Calculated properties

formula & symmetry & case & measured & functional & remark & result \\
\hline
Sc2CoAg & P4/mmm & - & - & r2SCAN meta-GGA & - & volume per atom 17.8 Å³ per atom \\
CeOsGeH2 & Cmcm & - & - & HSE06 hybrid DFT & - & calculated VBM–CBM gap 0.00 eV \\
Mg2(PO4)Cl & Pna21 & holes & - & r²SCAN + spin-orbit coupling & The holes are so heavy that they may hop rather than move in bands, which the calculation assumes & maximum PF/τ at 300 K 4.6 ×10¹⁰ W/(m K² s); maximum PF/τ at 600 K 5.2 ×10¹⁰ W/(m K² s); maximum PF/τ at 900 K 5.2 ×10¹⁰ W/(m K² s) \\
Mg8PtIn2 & Immm & - & - & r2SCAN meta-GGA & - & imaginary part of the interband dielectric function at 3 eV 9.9; imaginary part of the interband dielectric function at 5 eV 2.6 \\
P6_3/mmc C(0001)/F-43m GaN(110) contact & - & - & C on GaN: Schottky barrier for electrons 1.24 eV (graphene contact), Schottky barrier for holes 1.68 eV (film, 6.9e+17 carriers per cm³, p-type; CVD monolayer graphene contact annealed at 550 C; thermionic field emission fit, contact resistance vs temperature) & r²SCAN+rVV10 with HSE06 band edges & this method failed a lab check: a barrier's change between two metals on one substrate & electron barrier height 1.06 eV; hole barrier height 1.95 eV \\
bismuth arsenate & P2_1/c & point defect Pb_Bi, growth conditions giving the lowest defect formation energy & - & r²SCAN with HSE06 band edges & further charges may be stable & formation energy E_f of the defect with charge -1 for a Fermi level at the top of the valence band 2.61 eV \\
BaNb4O6 & P4/mmm & (001) surface & - & the study of adsorption in HSE06+D4 (starting from r²SCAN's structures) & - & E_ads of CO (HSE06+D4) -0.96 eV \\
IrPt3 & I4/mmm & - & - & r²SCAN+rVV10 & - & N(E) within ~0.2 eV of EF 1.455 states/eV per atom; ⟨vF⟩ 3.669 10⁵ m/s; unscreened plasma energy averaged over polarisation directions 6.821 eV; Drude ħω_p (ab-plane component) 7.326 eV; unscreened plasma frequency along c 5.680 eV; product of resistivity and electron mean free path, averaged over directions 4.946 10⁻¹⁶ Ω m² \\